DFT results

- orthorhombic Ru₂YBP (#63): optPBE-vdW volume of the unit cell 306.3 Å³, number of formula units Z 4, volume per atom 15.31 Å³
- tetragonal NbRb₃O₈ (#121): GGA-PBE unit cell volume 426.3 Å³, number of atoms in the cell 24, volume per atom 17.76 Å³
- tetragonal Al₄Co₂RhRu (#139): BLYP unit-cell volume 210.9 Å³, number of formula units Z 2, volume per atom 13.18 Å³
- InGaAlBSb4 (Cm): r²SCAN conventional cell volume (16 atoms) 442.3 Å³, volume per atom 27.64 Å³